Compound & Symmetry & Theory & Result \\
\hline
Ni2Pd4Cu3Sn3 & P3m1, #156 & SevenNet-l3i5 (machine-learned potential) & volume of the unit cell 182.8 Å³; number of formula units Z 1; volume per atom 15.23 Å³ \\
Pt2Hf8N7 & R3m & DFT-r2SCAN & cell volume V (hexagonal axes, Z = 3) 650.8 Å³ \\